Calculated properties

At the PBEsol on HSE06 bands level, valence-band holes in hafnium silicate (I41/amd, tetragonal) (remark: Along at least one direction, the mobility isn't converged; The power factor isn't converged with the carriers' mesh of wavevectors) shows an effective density of states N_eff at 300 K of 17 ×10¹⁹ per cm³, a S (model, 1e18 cm⁻³, 300 K) of 590 μV/K, a modelled peak thermoelectric power factor at 300 K of 3.9 μW/(cm K²), an ε_∞ of 3.50, a total dielectric constant (electronic + ionic) of 12.3 and a high-energy cut-off of the phonon spectrum of 138 meV.
At the MACE-MPA-0 (machine-learned potential) level, AcLaTl2SeS3 (Pm, monoclinic) shows a Voigt–Reuss–Hill shear modulus of 17.28 GPa, an E_VRH of 43.70 GPa, a maximum zone-centre phonon frequency ω_max of the modelled cell of 229.4 1/cm, an excess enthalpy over a mechanical mixture of P2/m AcLaTl2Se4 and P2/m AcLaTl2S4 of -2.548 meV/atom, a ν_VRH of 0.265 and a speed of sound (longitudinal, polycrystalline) of 2.947 km s⁻¹.
At the r2SCAN+U level, Sr2MnSn2O8 (C2/m, monoclinic) shows a vib. free energy (50 K) of 65 meV/atom, a vib. free energy (100 K) of 63 meV/atom, a vib. free energy (200 K) of 54 meV/atom, a vib. free energy (298 K) of 38 meV/atom, a vib. free energy (600 K) of -49 meV/atom and a vib. free energy (1000 K) of -220 meV/atom.
At the r2SCAN level, CsRb3Zn2F9 (P-3m1) shows a minimum zinc–fluorine bond distance d_min of 1.92 angstrom, a minimum rubidium–fluorine bond distance d_min of 2.86 angstrom and a minimum cesium–fluorine bond distance d_min of 2.87 angstrom.
At the r2SCAN + SOC level, holes in As2TeSe2 (R-3m) (remark: The undoped crystal's own electrons and holes change the coefficient by 10 μV/K or more up to 10¹⁹ per cm³ at 600 K and up to 10²⁰ at 900 K, and the second set's often at heavier doping and lower temperature too. Those values, of which some even have their sign reversed, hang on the gap, and on giving electrons and holes the same relaxation time. r2SCAN usually makes a gap too narrow. HSE06 gives these bands a gap of 0.52 eV) shows a largest ratio of power factor to scattering time at 300 K of 19 ×10¹⁰ W/(m K² s), a largest ratio of power factor to scattering time at 600 K of 53 ×10¹⁰ W/(m K² s) and a largest ratio of power factor to scattering time at 900 K of 94 ×10¹⁰ W/(m K² s).
According to r2SCAN+rVV10, TaN(10-10) (P-62m) grown on Ni2Si(100) (Pnma) has a W_sep of 3.74 J/m^2, a shortest interfacial contact distance of 1.86 angstrom and a contact potential difference (CPD) of -0.73 eV.
At the r2SCAN level, a (021)-oriented surface of CaPtGa2 (Cmcm, orthorhombic) (Ca termination above Ga) shows a surface energy of 1.1 J/m^2.
At the r2SCAN level, PuGe (Pnma, orthorhombic) shows a density of electronic states g(E) within roughly 0.2 eV on either side of the Fermi level of 1.238 states/eV per atom, a spin polarization near the Fermi level of 78.69 % and a highest spin moment of any atom of 5.461 μ_B.
At the mBEEF level, wurtzite cadmium sulfide (uniaxial strain ε = -0.5% along [1-100]) shows a CBM effective mass of 0.18 m₀. Experimentally, unstrained CdS (P63mc) has an electron mass of 0.2 m_e (0 K).
At the r2SCAN with HSE06 band edges level, the point defect F_O in ordered Hf0.875Ti0.125O2 (P1, triclinic) (at (0.35, 0.71, 0.39), Wyckoff 1a) (remark: further charges may be stable) shows a zero-phonon line (ZPL) for hole capture at q = 0 of 3.72 eV, a d_FC (hole capture, initial charge state 0) of 0.80 eV, an average phonon energy for hole capture in charge state 0 of 70 meV, a lower bound on the electron–phonon coupling strength (Huang–Rhys S) for hole capture at defect charge 0 of 11.3, a classical hole capture barrier (q = 0) of 2.68 eV and an emission maximum assuming radiative hole capture by a center of charge 0 of 2.92 eV.
According to r2SCAN, TiPtAu2 (P4/mmm) (remark: doubtful: two programs disagree under PBEsol) has a ρλ product along [001] of 13.55 10⁻¹⁶ Ω m².
At the r2SCAN level, LiLa2Ge4Si2 (Cmmm, orthorhombic) shows a plasma frequency of 4.31 eV, a v_F,rms of 7.67 ×10⁵ m/s, a ρ·λ of 22.3 ×10⁻¹⁶ Ω m², a minimum unscreened plasma frequency of 1.94 eV, a Drude plasma energy (maximum over directions) of 5.29 eV and a ρ_0λ along the best axis of 16.1 ×10⁻¹⁶ Ω m².
At the PBEsol level, ZrTiPbS2 (Cmcm, orthorhombic) shows a density of electronic states g(E) within roughly 0.2 eV on either side of the Fermi level of 0.668 states/eV per atom.
According to r2SCAN, AgAu6In (Amm2, orthorhombic) has a bulk modulus K of 134 GPa.
At the r2SCAN+U+rVV10 level, KAgCrCl6 (C2, monoclinic) shows a hull distance of 59 meV/atom and a ρ of 2.86 g/cm^3.
At the PBEsol on HSE06 bands level, conduction-band electrons in magnesium peroxide (Pa-3, cubic) (remark: At their thermal speed the carriers would travel less than 0.5 nm between collisions, so transport in bands, which the calculation assumes, doesn't hold) shows a total DOS mass m_d* at T = 300 K of 14 m₀, an effective density of states N_eff at 300 K of 130 ×10¹⁹ per cm³, a S (model, 1e18 cm⁻³, 300 K) of -760 μV/K, a modelled peak thermoelectric power factor at 300 K of 15 μW/(cm K²), an ε_∞ of 2.70 and a total dielectric constant (electronic + ionic) of 6.2.
At the r2SCAN level, Zr8Fe2Zn (C2/m, monoclinic) shows a (ρλ)_max (worst transport axis) of 33.8 ×10⁻¹⁶ Ω m².
According to r2SCAN+U and HSE06, LuFe2O4 (Pm) (remark: signs depend on the cell's orientation) has a piezoelectric constant e31 of -0.15 C m⁻², a piezoelectric constant e32 of 0.07 C m⁻², a piezoelectric constant e33 of -0.10 C m⁻² and a piezoelectric constant e35 of -0.04 C m⁻².
At the r2SCAN level, Bi8Rh8O27 (R3m, rhombohedral) shows a total magnetic moment per atom of 0.0 μB per atom.
At the r2SCAN level, Hf2RuPdSb2 (I-42d, tetragonal) (for T = 600 K) shows a third- to second-order force ratio F_3/F_2 in percent at classical thermal displacements of 18, a Γ_4ph as a percentage of Γ_total for heat-carrying phonons of 5 and a coherence contribution to lattice thermal conductivity in percent of 6.
At the r2SCAN and HSE06 level, AgMg3(CO3)4 (C2, monoclinic) shows a peak electromechanical coupling k² of the shear thickness mode of 0.7 %, a maximum effective transverse piezoelectric stress constant of a clamped thin film of 0.24 C m⁻² and a (e_31,f²/ε)_max of 0.89 GPa.
According to PBEsol, AgAlSe2 (Pna21) (on the lattice of AgAlS2) (remark: doubtful: a control may not isolate what it is meant to, or may not be quite as described) has a direction-averaged hole mass m_h (harmonic mean) of 0.664 m₀.
At the r2SCAN+U level, CsTi(SO4)2 (P-1, triclinic) shows a hull distance of 0.0 meV/atom and a ρ of 3.27 g/cm^3.
At the r2SCAN + SOC level, conduction-band electrons in Ag2CdSiTeS3 (Cm, monoclinic) shows a 300 K Seebeck coefficient when doped to 1e+18 carriers per cubic centimeter of -285 μV/K, a 300 K Seebeck coefficient when doped to 1e+19 carriers per cubic centimeter of -115 μV/K and a 300 K Seebeck coefficient when doped to 1e+20 carriers per cubic centimeter of -32 μV/K.